We ran DFT (PBEsol) on Ca2FePbO6 in I4/m (on the lattice of Sr2FePbO6) and found that its net spin moment is 0.31 μ_B/atom.
When Bi2ZnZr in I4/mcm is calculated with r²SCAN+rVV10, the net spin moment is 0.00 μ_B/atom.